First-principles data

Within r²SCAN shifted to the HSE06 gap+SOC, Ca2 Pb1 Se4 Sr1 in P2/m is found to have a calculated absorption edge offset above Eg of 0.11 eV, a photon energy hν at the 10 per micron onset of direct absorption of 3.03 eV, an absorption coefficient at 589 nm from direct transitions of 0.00 per μm and a photovoltaic efficiency limit of a 0.5 μm film from direct optical transitions of 10.8 %.
N8 Pu1 Re2 Sr3 in P3̄m1 was studied in r²SCAN shifted to the HSE06 gap, where its calculated absorption edge offset above Eg equals 0.09 eV, its photon energy hν at the 10 per micron onset of direct absorption equals 2.82 eV, its absorption coefficient at 589 nm from direct transitions equals 0.00 per μm and its photovoltaic efficiency limit of a 0.5 μm film from direct optical transitions equals 17.1 %.